| compound | symmetry | method | remark | result |
|---|---|---|---|---|
| RbPrO2 | No. 63 | r2SCAN meta-GGA | 4f levels left out | calculated minimum direct energy gap 3.25 eV |
| AgCoO2 (silver cobalt oxide) | No. 194 | r2SCAN+U | - | ρ_calc 7.57 g/cc; E_hull (compound itself excluded from the hull) -85 meV/atom |
| CaTeF6 | No. 1 | r2SCAN+rVV10 | - | ρ_calc 4.11 g/cc; E_hull (compound itself excluded from the hull) 33 meV/atom; E_coh 4.25 eV/atom |
| TiVH3 | No. 25 | r2SCAN meta-GGA | - | net spin moment 0.0 μ_B/atom |